Calculated properties

* tetragonal BaHfN2 in P4/nmm: DFT (r2SCAN) crystallographic density D_x 7.96 g/cc, formation energy with respect to competing phases -115 meV atom⁻¹, cohesive energy 6.09 eV/atom
* triclinic Sr2P2PoS5 in P-1: DFT (r2SCAN) crystallographic density D_x 3.86 g/cc, formation energy with respect to competing phases 67 meV atom⁻¹, cohesive energy 3.91 eV/atom
* tetragonal LiMgHg5 in P4/mmm: DFT (PBEsol) crystallographic density D_x 11.19 g/cc, D(E_F) 0.32 per eV per atom
* tetragonal ordered Cs0.5Li0.5MnAs in P4/nmm: r²SCAN+rVV10 crystallographic density D_x 4.81 g/cc, formation energy with respect to competing phases 6 meV atom⁻¹, cohesive energy 3.25 eV/atom
* U2CN2 in P-3m1: DFT (r2SCAN) crystallographic density D_x 12.32 g/cc, formation energy with respect to competing phases 97 meV atom⁻¹, cohesive energy 6.74 eV/atom, D(E_F) 1.08 per eV per atom
* hexagonal BaAuBi in P63/mmc: DFT (r2SCAN) crystallographic density D_x 9.10 g/cc, cohesive energy 3.51 eV/atom, D(E_F) 0.039 per eV per atom
* tetragonal Ba4Bi2I in I-42d: DFT (r2SCAN) crystallographic density D_x 5.97 g/cc, cohesive energy 3.30 eV/atom, D(E_F) 0.54 per eV per atom
* Rb2Te2 in P-62m: r²SCAN+rVV10 crystallographic density D_x 3.79 g/cc, cohesive energy 2.67 eV/atom
* orthorhombic YMO: DFT (PBE) crystallographic density D_x 5.54 g/cc, formation energy with respect to competing phases 23 meV atom⁻¹, cohesive energy 6.13 eV/atom [experimental value: YMnO3 (hexagonal, P63cm): density = 5.14 g/cm³ (single crystal)]
* hexagonal Os2SiB2 in P63/mmc: DFT (r2SCAN) crystallographic density D_x 13.17 g/cc, formation energy with respect to competing phases 224 meV atom⁻¹, cohesive energy 6.80 eV/atom, D(E_F) 0.56 per eV per atom
* monoclinic ordered Sr1.5Ca0.5NI in Cm: DFT (r2SCAN) crystallographic density D_x 4.67 g/cc, formation energy with respect to competing phases 10 meV atom⁻¹, cohesive energy 3.76 eV/atom
* orthorhombic BaCu3O4 in Cmmm: DFT (r2SCAN) crystallographic density D_x 5.45 g/cc, formation energy with respect to competing phases 4 meV atom⁻¹, cohesive energy 4.44 eV/atom
* monoclinic bromine chloride (BrCl) in C2/m: r²SCAN+rVV10 crystallographic density D_x 3.39 g/cc, formation energy with respect to competing phases 39 meV atom⁻¹, cohesive energy 1.49 eV/atom
* orthorhombic Rb2AgVS4 in Fddd: DFT (PBE) crystallographic density D_x 3.19 g/cc, formation energy with respect to competing phases -43 meV atom⁻¹, cohesive energy 3.69 eV/atom
* double perovskite strontium magnesium molybdenum oxide in I4/m: DFT (PBE) crystallographic density D_x 5.15 g/cc, formation energy with respect to competing phases -10 meV atom⁻¹, cohesive energy 5.62 eV/atom
* rhombohedral BaThAsTe in R3m: r²SCAN+rVV10 crystallographic density D_x 7.07 g/cc, formation energy with respect to competing phases 225 meV atom⁻¹, cohesive energy 5.17 eV/atom, D(E_F) 0.57 per eV per atom
* triclinic LiPa7P4S12 in P1: r²SCAN+rVV10 crystallographic density D_x 6.35 g/cc, formation energy with respect to competing phases 100 meV atom⁻¹, cohesive energy 5.77 eV/atom
* monoclinic CoVO3 in C2/m: r²SCAN+U crystallographic density D_x 4.01 g/cc, formation energy with respect to competing phases 51 meV atom⁻¹
* tetragonal ordered Gd2Mg0.5Zn0.5 in P4/mmm: DFT (PBE) crystallographic density D_x 6.98 g/cc, formation energy with respect to competing phases 16 meV atom⁻¹, cohesive energy 3.03 eV/atom, D(E_F) 1.13 per eV per atom
* rhombohedral KCuTi2S4 in R-3m, without spin polarization: DFT (r2SCAN) crystallographic density D_x 3.82 g/cc, cohesive energy 4.54 eV/atom, D(E_F) 0.702 per eV per atom
* monoclinic TiTcO4 in C2/m: r²SCAN+U crystallographic density D_x 5.43 g/cc, formation energy with respect to competing phases 10 meV atom⁻¹
* monoclinic GdCu2O4 in C2/c: DFT (r2SCAN) crystallographic density D_x 7.43 g/cc, formation energy with respect to competing phases -66 meV atom⁻¹, cohesive energy 5.17 eV/atom
* orthorhombic Sc3CoC4 in Immm: DFT (r2SCAN) crystallographic density D_x 4.55 g/cc, formation energy with respect to competing phases -50 meV atom⁻¹, cohesive energy 6.44 eV/atom
* (H3O)Cl2 in C2/m: r²SCAN+D4 crystallographic density D_x 1.61 g/cc, formation energy with respect to competing phases 16 meV atom⁻¹